First-principles data

| Formula | Symmetry | Theory | Calculated band gap [eV] |
|---|---|---|---|
| ZnMnCl4 | I-4 | r2SCAN+U+rVV10 | 4.40 |